Calculated properties

NbVCAs (P6_3mc) by r2SCAN meta-GGA → distance between the nearest vanadium and carbon atoms 2.10 Å, distance between the nearest niobium and carbon atoms 2.21 Å, distance between the nearest vanadium and arsenic atoms 2.54 Å
C4H4CdN10 (Pbcn), at 300 K by r2SCAN+rVV10 → frequency at which the normalised accumulated lattice thermal conductivity for 100 nm crystallites reaches 90% 141 cm^-1
Sc3NiAl3Ge2 (P-62m) by r2SCAN meta-GGA → Sc-site V_zz 0.20 ×10²¹ V/m², EFG asymmetry parameter η at the Sc site 0.08, unsigned quadrupole coupling constant (QCC) of Sc 1.05 MHz, position of the highest-frequency peak in the scandium NQR spectrum 0.224 MHz, Ni-site V_zz 0.62 ×10²¹ V/m², EFG asymmetry parameter η at the Ni site 0.00
CaGe(BO3)2 (R-3), Al on Ge's site by HSE06 hybrid DFT (remark: further charges may be stable) → acceptor level (-/0) above E_v 0.93 eV, acceptor level (-/0) below E_c 5.77 eV